1. BaU$_2$O$_7$ (I4/mmm, no. 139): r²SCAN+rVV10 cell volume 288.4 Å³, number of formula units Z 2, volume per atom 14.42 Å³
2. tetragonal Na$_3$SbS$_4$ (P$\bar{4}$2$_1$c, no. 114): r2SCAN cell volume (Z = 2) 373.4 Å³
3. SrY$_2$F$_8$ (C2, no. 5): PBEsol cell volume (Z = 2) 280.8 Å³
4. HfMoGe (Pnma, no. 62): r2SCAN cell volume 204.8 Å³, number of formula units Z 4
5. TaC (R3m, no. 160): optB88-vdW cell volume (hexagonal axes, Z = 6) 157.7 Å³
6. RuO2 (Pa-3): r2SCAN cell volume 113.2 Å³, number of formula units Z 4
7. HfPt (P4/nmm, no. 129): r²SCAN+rVV10 cell volume 74.57 Å³, number of atoms in the cell 4, volume per atom 18.64 Å³
8. BeAg2I4 (I-42m): HSE06 cell volume (14 atoms) 508.0 Å³
9. Li$_6$SiWS$_8$ (P$\bar{4}$2m, no. 111): PBE cell volume (Z = 1) 437.5 Å³
10. CsSiH$_2$ (C2, no. 5): optB88-vdW cell volume (16 atoms) 422.5 Å³
11. NaSb$_2$ (Fd$\bar{3}$m, no. 227): SevenNet-0 (machine-learned potential) cell volume 729.7 Å³, number of atoms in the cell 24
12. NaS$_3$ (P2$_1$/c, no. 14): r2SCAN cell volume 389.9 Å³, number of formula units Z 4, volume per atom 24.37 Å³
13. cubic BSb: BLYP cell volume (8 atoms) 153.5 Å³, volume per atom 19.19 Å³
14. NaTlMnO$_4$ (P$\bar{3}$m1, no. 164): r2SCAN cell volume (Z = 2) 207.3 Å³
15. Ti$_3$Ta$_3$Al$_2$C$_4$ (P3m1, no. 156): r2SCAN cell volume 154.2 Å³, number of atoms in the cell 12
16. Tl$_2$MnSnTe$_4$ (I$\bar{4}$2m, no. 121): MACE-MPA-0 (machine-learned potential) (remark: not the ground state) cell volume 549.1 Å³, number of atoms in the cell 16
17. HgWO4 (C2/c): r²SCAN+rVV10 cell volume (Z = 4) 319.9 Å³
18. KSc(SeO$_3$)$_2$ (P6$_3$mc, no. 186): r2SCAN cell volume (20 atoms) 317.8 Å³
19. Mg$_2$HgZnSeTe$_3$ (P1, no. 1): PET-OMat-S (machine-learned potential) cell volume 511.8 Å³, number of formula units Z 2, volume per atom 31.99 Å³
20. V$_5$Se$_4$ (I4/m, no. 87): r2SCAN cell volume 287.3 Å³, number of formula units Z 2
21. Ga5N3As2 (R3m): CHGNet 0.3.0 (machine-learned potential) (remark: doubtful: it relaxed to a cell whose proportions differ from the given one's by over 8%) cell volume (hexagonal axes) 463.5 Å³, number of atoms in the cell 30, volume per atom 15.45 Å³
22. Ag3SbS2Se2 (P1): PBEsol cell volume 198.2 Å³, number of atoms in the cell 8
23. CoTiF$_6$ (R$\bar{3}$, no. 148): r2SCAN cell volume (hexagonal axes) 311.5 Å³, number of formula units Z 3
24. Sr2SiH8 (C2/m): r2SCAN cell volume 286.0 Å³, number of formula units Z 2, volume per atom 13.00 Å³